DFT results

Q: What does SevenNet-l3i5 (machine-learned potential) give for Pb4BiSbBr2 (space group Imma)?
A: The average volume per atom is 35 Å^3/atom.

Task: estimate the r²SCAN+rVV10 result for tetragonal BaPdPtSb2 (space group I4/mmm, #139).
Answer: average volume per atom 24 Å^3/atom

Task: estimate the r²SCANh result for cubic Pd2TiIn (space group Fm-3m, #225).
Answer: average volume per atom 16 Å^3/atom

Task: estimate the DFT-LDA result for tetragonal HfPd8 (space group I4/mmm, #139).
Answer: average volume per atom 15 Å^3/atom

Task: estimate the PET-OMat-S (machine-learned potential) result for rhombohedral CsNa2Bi (space group R-3m, #166).
Answer: average volume per atom 43 Å^3/atom

Q: What does r²SCAN give for tetragonal Ti3Co2Zn (space group P4/mmm, #123)?
A: The average volume per atom is 14 Å^3/atom.

Q: What does r²SCAN give for tetragonal Mg2InGa (space group P4/mmm, #123)?
A: The average volume per atom is 21 Å^3/atom.

Task: estimate the r²SCAN result for triclinic CrTa17N9 (space group P1, #1).
Answer: average volume per atom 13 Å^3/atom

Q: What does r²SCAN give for monoclinic PbGaNpO5 (space group C2/c, #15)?
A: The average volume per atom is 16 Å^3/atom.

Q: What does r²SCAN give for YTa2O6 (space group Pmc21)?
A: The average volume per atom is 13 Å^3/atom.

Task: estimate the r²SCANh result for monoclinic Hg8Zn7NiO16 (space group C2/m, #12).
Answer: average volume per atom 13 Å^3/atom

Q: What does r²SCAN+SOC give for BaSr2Zn (space group I4/mmm)?
A: The average volume per atom is 44 Å^3/atom.

Task: estimate the GGA-PBEsol result for cubic Mn2CoGa (space group F-43m, #216) (under biaxial strain of +2.4% in the (001) plane) (remark: doubtful).
Answer: average volume per atom 12 Å^3/atom

Q: What does r²SCAN give for tetragonal Rh3Sn (space group I4/mmm, #139) (under biaxial strain of -2% in the (100) plane)?
A: The average volume per atom is 15 Å^3/atom.

Task: estimate the r²SCAN+rVV10 result for tetragonal KLi2SbTe4 (space group I-42m, #121).
Answer: average volume per atom 34 Å^3/atom

Task: estimate the PET-OMAD-S (machine-learned potential) result for monoclinic AgZnAlS3 (space group Cm, #8).
Answer: average volume per atom 20 Å^3/atom